Simulation summary

1. Sn2WO7 (P21): r2SCAN+rVV10 ρ 7.36 g/cc, energy above the lowest-energy combination of other phases 21 meV per atom, cohesive energy (E_coh) 5.61 eV atom⁻¹